Simulation summary

At the r2SCAN and HSE06 level, monoclinic CaBi2RuO6 [C2] shows an electronic permittivity of 5.78, an ionic permittivity of 44.6, a refractive index of 2.40, a birefringence of 0.141, a reflectance below the gap of 0.170 and an electronic polarisability of 20.5 Å³ per formula unit.
According to r2SCAN, tetragonal WMn3Ni12 [P4/mmm] has a largest spin moment within a sphere of 3.65 μB.
At the HSE06 level, Sr6PS2Br3 [C2/m] shows a computed band gap of 0.00 eV.
According to r2SCAN, NaHf5Zr4Al6C12Bi2 [P-3m1] has a mean surface energy of the equilibrium shape of 0.64 J/m², a share of the equilibrium shape on its main form of face of 77 %, a flatness of the equilibrium shape of 6.46, an elongation of the equilibrium shape of 1 and a formation energy of a 5 nm particle of -0.579 eV per atom.
At the r2SCAN level, orthorhombic Cu2MnGeSe4 [Pmn2_1] (remark: without LO-TO splitting) shows a top optical phonon of 266 cm-1.
According to PET-OMat-S (machine-learned potential), InGa5B2Sb8 [R3m] has a volume of 27.7 Å³/atom.
At the r2SCAN level, AuHfO3 [Pmmm] shows a states at Fermi level of 0.188 per eV per atom.
According to r2SCAN+rVV10, rock-salt strontium polonide has a mean Bader charge (Sr) of 1.46 e and a mean Bader charge (Po) of -1.46 e.